When AgZn2GaSe4 (I-42m) is calculated with HSE06 (remark: without LO-TO splitting), the top zone-centre optical mode is 250 cm⁻¹. We ran r²SCAN on LiUO2(PO4) (P-1) and found that its number of electrons in occupied 6d states per U atom is 1.7, its occupied U 6d band centre relative to the VBM is -3.45 eV, its number of electrons in occupied 5f states per U atom is 2.6, its occupied U 5f band centre relative to the VBM is -1.82 eV, its number of electrons in occupied 3p states per P atom is 1.0 and its occupied P 3p band centre relative to the VBM is -4.97 eV. When Cs2PbCl2At2 (I4/mmm) (+2% uniaxial strain along [110], other dimensions held) is calculated with HSE06, the theoretical band-gap energy is 3.06 eV. We ran r²SCAN on Ni2AlSi3 (C222_1) and found that its ħω_p is 4.78 eV, its r.m.s. Fermi speed is 8.48 ×10⁵ m/s, its ρ·λ is 19.1 ×10⁻¹⁶ Ω m², its minimum plasma frequency is 3.31 eV, its max. plasma freq. is 5.50 eV and its figure of merit ρλ along the optimal transport axis is 15.1 ×10⁻¹⁶ Ω m². We ran r²SCAN on YbRu2Ge2 (I4/mmm) and found that its mass per unit volume is 9.76 g/cc. We ran r²SCAN on Sr3CaTa2O9 (P21/c) and found that its electron effective mass is 1.10 mₑ. When NbOI2Br (C2) is calculated with r²SCAN+rVV10, the electron effective mass is 5.70 mₑ. When Mg2Co3O8 (P6_3mc) is calculated with r²SCAN+U (remark: without LO-TO splitting), the top zone-centre optical mode is 754 cm⁻¹.